Within r²SCAN, CuAuF5 (copper gold fluoride) (P-1) is found to have a formation energy relative to the convex hull of 0.0 meV per atom, an E_coh per atom of 3.14 eV/atom, a calculated density of 6.16 g/cm³ and a ΔEf with SOC of -1.486 eV/atom.

Within r²SCAN, BaIrTeO6 (P312) is found to have an O-site Vzz of -11.3 ×10²¹ V/m², an asymmetry parameter η of the O EFG tensor of 0.84, a magnitude of the O quadrupole coupling constant of 7.02 MHz and a highest O NQR frequency of 1.90 MHz.

Sr2Pt3O8 (strontium platinum oxide) (C2/m) was studied in r²SCAN, where its electron Fröhlich coupling constant equals 2.30, its Eb (electron polaron) equals 115 meV, its polaronic electron mass equals 3.3 mₑ, its Fröhlich polaron coupling constant for holes equals 3.18, its polaron binding energy Ep (holes) equals 164 meV and its ⟨ħω_LO⟩ equals 49 meV.

RbTl4Cl5 (Immm) was studied in r²SCAN+rVV10, where its Bader partial charge averaged over Rb sites equals 0.85 e, its Bader partial charge averaged over Tl sites equals 0.73 e and its Bader partial charge averaged over Cl sites equals -0.75 e.